First-principles data

Dy2O2Te(102) on Ag2BaGeS4(110); r2SCAN+rVV10 with HSE06 band edges (remark: 4f levels left out); hole barrier from Dy2O2Te into Ag2BaGeS4 0.01 eV; electron barrier from Ag2BaGeS4 into Dy2O2Te 0.05 eV